DFT results

crystal  symmetry  functional  result
Nb3Ru4Ti  I4/mmm  hybrid DFT (HSE06)  unit cell volume (Z = 2) 243.7 Å³; volume per atom 15.23 Å³
TiSnSi2O8  #143  rigid-ion Morse (force field)  unit cell volume (Z = 1) 234.1 Å³; volume per atom 19.51 Å³